| Formula | Symmetry | Case | Functional | Result |
|---|---|---|---|---|
| P$_{3}$Sc$_{4}$ | R$\bar{3}$m | - | r²SCAN | convex hull distance ΔE$_{hull}$ 72 meV per atom; atomization energy per atom 5.18 eV per atom; Fermi-level density of states 0.31 per eV per atom; γ$_{band}$ 5.11 mJ/(mol K²); mass per unit volume 3.19 g/cm³ |
| ClCuI | P$\bar{1}$ | [100] axis strained uniaxially by -0.75% | PBEsol+DMFT | electronic specific-heat coefficient γ 2.640 mJ/(mol K²) |
| AuCa$_{2}$Pt$_{3}$Si$_{4}$ | P$\bar{4}$m2 | - | r²SCAN | convex hull distance ΔE$_{hull}$ 6 meV per atom; atomization energy per atom 5.22 eV per atom; Fermi-level density of states 0.36 per eV per atom; γ$_{band}$ 8.5 mJ/(mol K²); mass per unit volume 9.11 g/cm³; formation energy with SOC -0.886 eV per atom |
| AlRuW | P3$_{1}$12 | - | PBEsol+DMFT | electronic specific-heat coefficient γ 4.518 mJ/(mol K²) |
| Cu$_{2}$NiPd | R$\bar{3}$m | - | PBEsol+DMFT | electronic specific-heat coefficient γ 11.972 mJ/(mol K²) |
| Ba2Ga5Al3 | Ibam | - | r²SCAN | convex hull distance ΔE$_{hull}$ 16 meV per atom; atomization energy per atom 3.34 eV per atom; Fermi-level density of states 0.23 per eV per atom; γ$_{band}$ 5.5 mJ/(mol K²); mass per unit volume 5.16 g/cm³ |
| AlCu$_{5}$ | - | (10$\bar{1}$0)-oriented film, approximately 8 Å in thickness, {11-20}-oriented in the parent hexagonal frame, ruthenium in place of the outermost copper | PBEsol+DMFT | electronic specific-heat coefficient γ 17.724 mJ/(mol K²) |
| CuHfSn | P6$_{3}$mc | - | r²SCAN | vibrational entropy at 50 K 14.4 J/(mol K); vibrational entropy at 100 K 44.1 J/(mol K); vibrational entropy at 200 K 87.9 J/(mol K); vibrational entropy at 298 K 116.1 J/(mol K); vibrational entropy at 600 K 167.4 J/(mol K); vibrational entropy at 1000 K 205.5 J/(mol K) |
| HfAuIn2 | P4/mmm | - | r²SCAN | convex hull distance ΔE$_{hull}$ 92 meV per atom; atomization energy per atom 3.96 eV per atom; Fermi-level density of states 0.37 per eV per atom; γ$_{band}$ 3.52 mJ/(mol K²); mass per unit volume 12.39 g/cm³; formation energy with SOC -0.320 eV per atom |
| FeTaY | P4/nmm | - | r²SCAN | convex hull distance ΔE$_{hull}$ 179 meV per atom; atomization energy per atom 5.46 eV per atom; Fermi-level density of states 0.77 per eV per atom; γ$_{band}$ 5.43 mJ/(mol K²); mass per unit volume 8.93 g/cm³; formation energy with SOC 0.113 eV per atom |
| AlRuSc$_{4}$ | F$\bar{4}$3m | - | r²SCAN | convex hull distance ΔE$_{hull}$ 28 meV per atom; atomization energy per atom 4.75 eV per atom; Fermi-level density of states 0.89 per eV per atom; γ$_{band}$ 12.60 mJ/(mol K²); mass per unit volume 4.12 g/cm³ |
| Cl$_{12}$Cu$_{3}$Li$_{4}$Rb | Im$\bar{3}$ | - | r²SCAN | convex hull distance ΔE$_{hull}$ 44 meV per atom; atomization energy per atom 3.08 eV per atom; Fermi-level density of states 0.70 per eV per atom; γ$_{band}$ 33.0 mJ/(mol K²); mass per unit volume 2.95 g/cm³ |
| Ni4ZnN | C2/c | - | r²SCAN | convex hull distance ΔE$_{hull}$ 60 meV per atom; atomization energy per atom 4.23 eV per atom; Fermi-level density of states 0.57 per eV per atom; γ$_{band}$ 8.10 mJ/(mol K²); mass per unit volume 8.39 g/cm³ |
| ordered Ba$_{1.5}$Sr$_{1.5}$Pd$_{2}$ | Amm2 | - | r²SCAN | convex hull distance ΔE$_{hull}$ 46 meV per atom; atomization energy per atom 3.27 eV per atom; Fermi-level density of states 0.29 per eV per atom; γ$_{band}$ 3.40 mJ/(mol K²); mass per unit volume 5.64 g/cm³ |
| RbKHg2BiSb | P3m1 | - | r²SCAN+rVV10 | convex hull distance ΔE$_{hull}$ 4 meV per atom; atomization energy per atom 1.84 eV per atom; Fermi-level density of states 0.06 per eV per atom; γ$_{band}$ 0.84 mJ/(mol K²); mass per unit volume 6.65 g/cm³; formation energy with SOC -0.435 eV per atom |
| Ga$_{9}$Mg$_{2}$Y | P4/mmm | - | r²SCAN | convex hull distance ΔE$_{hull}$ 87 meV per atom; atomization energy per atom 2.95 eV per atom; Fermi-level density of states 0.37 per eV per atom; γ$_{band}$ 10.3 mJ/(mol K²); mass per unit volume 5.81 g/cm³ |
| V$_{2}$WZr | Fm$\bar{3}$m | - | PBEsol+DMFT | electronic specific-heat coefficient γ 21.984 mJ/(mol K²) |
| Mg$_{2}$ScY | P4/mmm | - | r²SCAN | convex hull distance ΔE$_{hull}$ 12 meV per atom; atomization energy per atom 2.96 eV per atom; Fermi-level density of states 0.99 per eV per atom; γ$_{band}$ 9.32 mJ/(mol K²); mass per unit volume 2.97 g/cm³ |
| Co$_{2}$NiY$_{3}$ | P4/mmm | - | PBEsol+DMFT | electronic specific-heat coefficient γ 29.628 mJ/(mol K²) |
| Ga$_{3}$Ge$_{3}$Sc$_{10}$ | P$\bar{6}$2m | - | r²SCAN | convex hull distance ΔE$_{hull}$ 0.0 meV per atom; atomization energy per atom 4.54 eV per atom; Fermi-level density of states 0.48 per eV per atom; γ$_{band}$ 18.1 mJ/(mol K²); mass per unit volume 4.42 g/cm³ |
| BaSr$_{2}$Zn$_{2}$ | C2/m | - | r²SCAN | convex hull distance ΔE$_{hull}$ 67 meV per atom; atomization energy per atom 1.81 eV per atom; Fermi-level density of states 0.92 per eV per atom; γ$_{band}$ 10.85 mJ/(mol K²); mass per unit volume 3.80 g/cm³ |
| tetragonal ferrous selenide (FeSe) | - | - | r²SCAN+rVV10 | C$_{V}$ at 50 K 14.4 J/(mol K); C$_{V}$ at 100 K 30.6 J/(mol K); C$_{V}$ at 200 K 43.2 J/(mol K); C$_{V}$ at 298 K 46.6 J/(mol K); C$_{V}$ at 600 K 49.0 J/(mol K); C$_{V}$ at 1000 K 49.6 J/(mol K) |
| Nb$_{2}$VW | Fm$\bar{3}$m | - | r²SCAN | convex hull distance ΔE$_{hull}$ 55 meV per atom; atomization energy per atom 6.38 eV per atom; Fermi-level density of states 0.94 per eV per atom; γ$_{band}$ 8.84 mJ/(mol K²); mass per unit volume 10.53 g/cm³; formation energy with SOC 0.001 eV per atom |
| HKNO$_{2}$P | R$\bar{3}$ | - | r²SCAN | C$_{V}$ at 50 K 20.4 J/(mol K); C$_{V}$ at 100 K 43.2 J/(mol K); C$_{V}$ at 200 K 70.2 J/(mol K); C$_{V}$ at 298 K 88.8 J/(mol K); C$_{V}$ at 600 K 118.8 J/(mol K); C$_{V}$ at 1000 K 133.2 J/(mol K) |